When Sr3Ca3Au2Hg2 (#38) (+2% biaxial strain in the (001) plane) is calculated with GGA-PBEsol, the energy difference ΔE with respect to the unstrained lattice is 4.410 meV/atom and the average of the two in-plane principal stresses (tension taken as positive) is 1.116 GPa.
We ran r²SCAN on barium disilicide (#194) and found that its volumetric mass density is 4.24 g/cm^3, its signed distance to the hull of all other phases (positive above) is 29 meV/atom, its atomisation energy per atom is 4.22 eV atom⁻¹ and its electronic DOS g(EF) is 0.26 per eV per atom. Measurements on BaSi2 (orthorhombic BaSi2 type, Pnma) find a density of 3.54 g/cm³.
We ran PET-MAD, harmonic (on a structure that the potential relaxed and DFT didn't) on SrPt4Si4 (#97) (element: Sr) and found that its wavenumber of the lowest-lying q = 0 optical phonon computed with an ML potential (negative for an unstable mode) is 37 1/cm, its ω_max(Γ) (MLIP, no LO-TO splitting) is 414 1/cm, its MLIP-predicted frequency of the softest cell-doubling mode (negative for an unstable mode) is 31 1/cm, its frequency of the most unstable phonon mode with a machine-learned interatomic potential (negative, or 0 if all modes are stable) is 0 1/cm, its maximum phonon frequency (machine-learning potential) is 447 1/cm and its average phonon frequency from a machine-learning interatomic potential is 188 1/cm.
When Hf3Si2 (#127) is calculated with isotropic Eliashberg theory in r²SCAN, the isotropic Eliashberg Tc is 0.3 K.